Calculated properties

DFT-PBEsol gives tetragonal AlAs2GaN4 (space group I-4) a unit-cell volume (16 atoms) of 207.5 Å³.

r2SCAN+D3(BJ) gives AgIr2CuAl4 (space group P4mm) a unit-cell volume of 110.2 Å³ and a number of formula units Z of 1.

DFT-PBEsol gives trigonal In2FeCo9N3 (space group P-3m1) a unit-cell volume of 158.7 Å³, a number of atoms in the cell of 15 and a volume per atom of 10.58 Å³.

SevenNet-l3i5 (machine-learned potential) gives B2 AlY a unit-cell volume of 46.88 Å³, a number of formula units Z of 1 and a volume per atom of 23.44 Å³.

SevenNet-l3i5 (machine-learned potential) gives rhombohedral InGaAl2O6 (space group R3) a unit-cell volume (hexagonal axes) of 300.3 Å³ and a number of atoms in the cell of 30.

PET-OMat-S (machine-learned potential) predicts that Ta5VNi2 (space group P-4m2) has a unit-cell volume of 126.8 Å³, a number of formula units Z of 1 and a volume per atom of 15.85 Å³.

DFT-r2SCAN gives rhombohedral K3O (space group R-3c) a unit-cell volume (hexagonal axes) of 1158 Å³ and a number of atoms in the cell of 24.

PW91 predicts that cubic vanadium nitride (VN) (space group F-43m) has a unit-cell volume of 87.05 Å³ and a number of atoms in the cell of 8.

PET-OMAD-S (machine-learned potential) gives MgCd5Te6 (space group C222) a unit-cell volume of 818.6 Å³ and a number of atoms in the cell of 24.

DFT-PBEsol predicts that trigonal Ca2Au2PSb (space group P3m1) has a unit-cell volume (6 atoms) of 134.1 Å³.

DFT-PBEsol predicts that rhombohedral MgYRh4Sb2 (space group R-3m) has a unit-cell volume (hexagonal axes) of 408.5 Å³, a number of atoms in the cell of 24 and a volume per atom of 17.02 Å³.

DFT-r2SCAN gives orthorhombic SrLu2ThO6 (space group Pmc2_1) a unit-cell volume (20 atoms) of 290.6 Å³.

r2SCAN+rVV10 predicts that monoclinic In6AlAs7 (space group Cm) has a unit-cell volume (28 atoms) of 763.0 Å³ and a volume per atom of 27.25 Å³.

DFT-HSE06 gives orthorhombic Mg4S2SeTe (space group Amm2) a unit-cell volume (16 atoms) of 417.6 Å³.

CHGNet 0.3.0 (machine-learned potential) predicts that orthorhombic bismuth oxysulfide (Bi2O2S) (space group Pnnm) has a unit-cell volume (10 atoms) of 195.6 Å³.

r2SCAN+rVV10 predicts that monoclinic Sn2HgO2Cl2 (space group C2/m) has a unit-cell volume (Z = 2) of 297.5 Å³.

PET-MAD-S 1.6 (machine-learned potential) predicts that tetragonal Zn2TeS (space group P-4m2) has a unit-cell volume of 95.35 Å³, a number of formula units Z of 1 and a volume per atom of 23.84 Å³.

DFT-HSE06 predicts that monoclinic Zn2Hg2Se2STe (space group Pm) has a unit-cell volume (8 atoms) of 213.2 Å³.

r2SCAN+rVV10 gives orthorhombic K5NaO2Cl2 (space group Amm2) a unit-cell volume of 489.0 Å³ and a number of formula units Z of 2.

PBE+D3(BJ) predicts that cubic gallium phosphide has a unit-cell volume (8 atoms) of 165.2 Å³.

r2SCAN+rVV10 gives cotunnite-type SrCl2 (space group Pnma) a unit-cell volume of 303.5 Å³ and a number of atoms in the cell of 12.

DFT-r2SCAN gives tetragonal PtFe6Ni7 (space group P4/mmm) a unit-cell volume (14 atoms) of 161.1 Å³ and a volume per atom of 11.51 Å³.

EAM (force field) predicts that orthorhombic NiAl7 (space group Cmmm) has a unit-cell volume of 255.5 Å³ and a number of formula units Z of 2.

r2SCAN+rVV10 gives SrTl2Po2 (space group R-3m) a unit-cell volume (hexagonal axes) of 566.4 Å³ and a number of formula units Z of 3.

DFT-PBEsol gives hexagonal LuYPd4Al2 (space group P-6m2) a unit-cell volume of 143.7 Å³ and a number of formula units Z of 1.

DFT (LDA) predicts that cubic HGaO2 (space group P2_13) (remark: doubtful) has a unit-cell volume (Z = 4) of 117.4 Å³.

AM05 predicts that MnGaAl (space group P42/mmc) has a unit-cell volume of 92.23 Å³ and a number of atoms in the cell of 6.

DFT-PBEsol gives monoclinic TlNi3O6 (space group C2/m) a unit-cell volume of 260.8 Å³ and a number of atoms in the cell of 20.

DFT-r2SCAN predicts that monoclinic lead diselenite (PbSe2O5) (space group P2_1/c) has a unit-cell volume (Z = 4) of 510.3 Å³.

DFT-r2SCAN predicts that monoclinic Bi8SiF6 (space group C2/c) has a unit-cell volume of 1487 Å³ and a number of atoms in the cell of 60.

DFT-r2SCAN gives tetragonal Ca2SbH (space group P4/nmm) a unit-cell volume (8 atoms) of 183.4 Å³ and a volume per atom of 22.92 Å³.

r2SCAN+U predicts that orthorhombic V2OF5 (space group Ima2) has a unit-cell volume of 544.3 Å³ and a number of formula units Z of 4.